First-principles data

Mn3MoN4 [P-43m] / r2SCAN / net magnetization μ₀M with unconstrained spin directions: 0.00 T / stabilization energy of the lowest collinear or noncollinear state relative to the ferromagnet: 430 meV per magnetic atom